rutile-type zinc difluoride by r2SCAN+rVV10 => magnetic moment 0.00 μB/formula unit
Li2PtS2 [Immm] by r2SCAN+rVV10 => net moment 0.00 μB/formula unit
LuSnZr [#129] by DFT-r2SCAN => magnetic moment 0.00 μB per formula unit
double perovskite MoO6ScSr2 by DFT-r2SCAN => net moment 1.0 μB/formula unit
Br3FeTl [#62] by r2SCAN+rVV10 => total spin moment 0.00 μB per formula unit
Co2HgRhSc4 [#166] by HSE12 (remark: another spin order may be lower) => net magnetic moment 2.83 μB/formula unit
moganite (silicon dioxide) [#15] by DFT-PBEsol => net magnetic moment 0.00 μB per formula unit
AgGeO5Sb [#33] by r2SCAN+rVV10 => net magnetic moment 0.00 μB per formula unit
Co3Pd5Ti [#44] by DFT-PBEsol (remark: another spin order may be lower) => magnetic moment 5.23 μB per formula unit
Ag3AsMg2O6 [#12] by r2SCANh => total magnetic moment per formula unit 0.00 μB
O4TaTi [#109] by r2SCAN+U => total magnetic moment per formula unit 0.00 μB
Ge11PtTa18 [#5] by DFT-r2SCAN => net moment 0.00 μB/formula unit